First-principles data

At the HSE level, AlCd2LiTe4 (space group I-4, no. 82) shows a magnetic moment per formula unit of 0.00 μB.
At the r²SCAN level, TiNi2Si2Bi (space group Pm, no. 6) (remark: the magnetic order is undecided) shows a magnetic moment per formula unit of 0.03 μB.
At the r²SCAN level, V7Cu2S12 (space group P-1, no. 2) shows a net magnetic moment of 13.00 μB per formula unit.
According to r2SCAN+rVV10, CuRbSiS3 (space group C2/c, no. 15) has a total spin moment per formula unit of 0.00 μB.
At the PBE0 level, AlPb7Li8K8F48 (space group C2, no. 5) (remark: the magnetic order is undecided) shows a net moment of 1.00 μB/formula unit.
At the r²SCAN level, MnGeSb2TeSe4 (space group Cm, no. 8) (remark: another spin order may be lower) shows a total spin moment of 5.00 μB/formula unit.
According to GGA-PBEsol, AgCo4Ru2 (space group R3m, no. 160) (remark: doubtful; another spin order may be lower) has a magnetic moment per formula unit of 6.03 μB.
According to r2SCAN+rVV10, TaCuAg2Te4 (space group P-42m, no. 111) has a net moment of 0.00 μB/formula unit.